BeZnS2 (Pmc21) | PET-OMAD-S (machine-learned potential) | cell volume 132.5 Å³ | number of formula units Z 2 | volume per atom 16.56 Å³
W6GeSi (Pm-3) | LDA | cell volume (8 atoms) 117.9 Å³
SnZn3Se4 (I4/mmm) | r2SCAN | cell volume 333.0 Å³ | number of formula units Z 2
CaPbGeCl6 (P42nm) | r2SCAN+rVV10 | cell volume (Z = 2) 519.7 Å³
K8LaCo intermetallic (P-3m1) | r2SCAN | cell volume (20 atoms) 1202 Å³
zinc-blende SnGe | LDA | cell volume (8 atoms) 221.1 Å³ | volume per atom 27.64 Å³
InPS4 (I-4) | PBEsol | cell volume (Z = 2) 287.3 Å³
Bi2AsSe2 (C2/m) | r2SCAN+D3(BJ) | cell volume 554.5 Å³ | number of atoms in the cell 20 | volume per atom 27.72 Å³
ThZr2O6 (thorium zirconium oxide) (C2/c) | r2SCAN | cell volume (36 atoms) 457.2 Å³ | volume per atom 12.70 Å³
monoclinic Ba2CoSi2O7 | PBE+U | cell volume 738.7 Å³ | number of atoms in the cell 48 | volume per atom 15.39 Å³
NaMgBO3 (C2/c) | r2SCAN | cell volume (24 atoms) 236.2 Å³
K2Li2TiSe4 (potassium lithium titanium selenide) (C222) | r2SCAN | cell volume 489.9 Å³ | number of formula units Z 2